First-principles data

MgGaAlO4 (P4_122) was studied in r2SCAN meta-GGA, where its rms displacement of O along c at 298 K equals 0.063 Å and its 298 K rms displacement ⟨u_⊥c²⟩^(1/2) of oxygen atoms equals 0.062 Å.
Within HSEsol, CaPd3B (P4mm) (remark: without LO-TO splitting) is found to have a highest optical phonon frequency at Γ of 510 cm^-1.
CaScAu4Ga2 (R-3m) was studied in r2SCAN meta-GGA, where its imaginary part of the interband dielectric function at 3 eV equals 7.9 and its imaginary part of the interband dielectric function at 5 eV equals 7.1.
Zr on Ge's site in K2ZrGe2O7 (C2/c) was studied in HSE06 hybrid DFT, where its ε(0/+) − E_v equals 0.92 eV, its E_c − ε(0/+) equals 5.02 eV, its ε(2-/0) − E_v equals 4.96 eV and its E_c − ε(2-/0) equals 0.98 eV.
Within r2SCAN meta-GGA, Cu2MgSiTeSe3 (Cm) is found to have a percent change in lattice parameter a per 1% change in volume of 0.31, a Δb/b (%) per 1% ΔV/V of 0.28 and a Δc/c_0 in percent at a ΔV/V_0 of 1% of 0.38.
Within r2SCAN meta-GGA, Ta8W2Ru (C2/m) is found to have an electric field gradient V_zz at W of 5.39 ×10²¹ V/m², a W quadrupolar asymmetry parameter η_Q of 0.07, an electric field gradient V_zz at Ru of 2.24 ×10²¹ V/m², a Ru quadrupolar asymmetry parameter η_Q of 0.30, an abs(C_Q) for Ru of 24.9 MHz and a position of the highest-frequency peak in the ruthenium NQR spectrum of 7.34 MHz.
Within r2SCAN meta-GGA, BaAu2Ge2 (I4/mmm) is found to have an average QTAIM charge of Ba of 1.31 e, an average QTAIM charge of Au of -0.64 e and an average QTAIM charge of Ge of -0.02 e.
Within HSE06 hybrid DFT, Rb2BeO2 (C2/m) is found to have a computed bandgap of 3.63 eV.
Within r2SCAN meta-GGA, CaPt3O6 (Cmmm) is found to have a computed bandgap of 0.31 eV.
Within r2SCAN+rVV10, rhombohedral BiFeO3(11-20) with a cubic Fe4N(110) overlayer (remark: this method failed a lab check: work of separation) is found to have an ideal work of separation (W_sep) of 2.41 J/m^2.
Ge substituting for Si in CaRh2Si2 (I4/mmm) (1 in 10) was studied in PET-MAD-S 1.6 (machine-learned potential), where its substitution energy equals 0.43 eV.
a film of tetragonal ZnSnAs2(110) on zinc-blende BeTe(110) was studied in HSE06 hybrid DFT (remark: not checked against measurements), where its valence band offset ΔE_v (positive if lower in BeTe) equals 0.28 eV and its conduction band offset ΔE_c (positive if lower in BeTe) equals -1.43 eV.
BaScHO2 (P3_221) was studied in r2SCAN meta-GGA, where its average QTAIM charge of Ba equals 1.53 e, its average QTAIM charge of Sc equals 2.00 e, its average QTAIM charge of O equals -1.41 e and its average QTAIM charge of H equals -0.71 e.
Within HSE06 + SOC, electrons in GaTe (gallium telluride) (R-3m) is found to have a Seebeck coefficient S at T = 900 K and doping concentration 1e+18 cm⁻³ of -414 uV/K, a Seebeck coefficient S at T = 900 K and doping concentration 1e+19 cm⁻³ of -364 uV/K and a Seebeck coefficient S at T = 900 K and doping concentration 1e+20 cm⁻³ of -181 uV/K.
Within HSE06 hybrid DFT, the (11-20) surface of InSnI3 (R-3) (8.0 Å film) is found to have a surface IP of 5.79 eV.
Within r2SCAN+rVV10, melt-quenched amorphous Hf22.2Al14.3Sr5.5O31.3N26.7 (remark: a learned potential made the glass) is found to have a Cahill-Pohl minimum thermal conductivity at 300 K of 0.94 W m⁻¹ K⁻¹, a high-temperature k_min from the Cahill model of 1.0 W m⁻¹ K⁻¹, a longitudinal speed of sound of 5.12 km s⁻¹ and a shear wave velocity of 2.74 km s⁻¹.
Within r2SCAN meta-GGA, Ta2HfB6 (P6/mmm) is found to have a mean density of states in a window of roughly ±0.2 eV centred on E_F of 0.247 states/eV per atom.
Within GGA-PBEsol, Sc2CoIn (Cmmm) (remark: doubtful: the k-mesh, or the interpolation on it, may be too coarse) is found to have an a of 4.408 Å, a b-axis lattice constant of 4.409 Å, a c lattice constant of 7.502 Å and an In–neighbour distance averaged over the 12 closest atoms of 3.133 Å.
hexagonal dysprosium trihydride was studied in HSE06 hybrid DFT, where its intrinsic S_aa(300 K) equals 25 uV/K, its intrinsic S_aa(600 K) equals 16 uV/K, its intrinsic S_aa(900 K) equals 13 uV/K, its Seebeck coefficient along c at zero doping and T = 300 K equals 94 uV/K, its Seebeck coefficient along c at zero doping and T = 600 K equals 63 uV/K and its Seebeck coefficient along c at zero doping and T = 900 K equals 51 uV/K.
Within r2SCAN meta-GGA, LiPr4Ge4 (Pnma) is found to have a shortest Ge–Ge distance of 2.54 Å, a nearest-neighbour Li–Ge distance of 2.81 Å and a nearest-neighbour Pr–Ge distance of 3.00 Å.
Within optB88-vdW, Al3P2As (P3m1) is found to have a computed minimum direct energy gap of 2.418 eV.
C16H20N2O2 (P1) was studied in r2SCAN+rVV10 shifted to the HSE06 gap, where its E_onset (direct absorption, α = 1/μm) equals 5.48 eV, its computed absorption threshold measured from the band-gap energy equals 0.04 eV, its E_onset (direct absorption, α = 10/μm) equals 5.59 eV, its direct contribution to the absorption coefficient at 589 nm equals 0.00 per μm and its ideal PCE at 0.5 μm absorber thickness (direct transitions only) equals 0.0 %.
BiHgSbS4 (C2/m) was studied in r2SCAN+rVV10, where its abs(C_Q) for Sb equals 293 MHz and its position of the highest-frequency peak in the antimony NQR spectrum equals 87.8 MHz.
Within B3LYP, SnGeS3 (P2_1/c) (remark: it relaxed far from the starting structure) is found to have a formation enthalpy of -0.44 eV per atom.